Simulation summary

TiSnS4 (space group I-4); DFT (LDA); cell volume (12 atoms) 283.4 Å³
Pt2InSe3 (space group P-3m1); DFT-r2SCAN; cell volume (Z = 2) 260.3 Å³; volume per atom 21.69 Å³
SrLaNiTaO6 (space group Cm); r2SCAN+U; cell volume (Z = 10) 1261 Å³
cesium hexachloropalladate(IV) (space group Fm-3m); r2SCAN+rVV10; cell volume (36 atoms) 1036 Å³
CaTiGeO5 (space group C2/c); DFT-r2SCAN; cell volume (Z = 4) 386.9 Å³
Ta2AuAl (space group P4/mmm); DFT-PBEsol; cell volume 66.14 Å³; number of atoms in the cell 4
ordered K0.5Rb0.5H (space group P4/mmm); DFT-PBE; cell volume 87.23 Å³; number of atoms in the cell 4; volume per atom 21.81 Å³
LiCr3O8 (space group Pnnm); PET-OMat-S (machine-learned potential) (remark: not the ground state); cell volume 299.5 Å³; number of formula units Z 2; volume per atom 12.48 Å³
NaLi5MgTe4 (space group P21/m); optB86b-vdW; cell volume 553.7 Å³; number of formula units Z 2
NbSn3S8 (space group P-3m1); HSE06+D3(BJ); cell volume (Z = 1) 255.3 Å³; volume per atom 21.28 Å³
AgCu7O4 (space group C2/m); DFT-PBE; cell volume (Z = 2) 331.4 Å³
Mg3Sc4Ta (space group P4/mmm); DFT-PBEsol; cell volume 175.4 Å³; number of formula units Z 1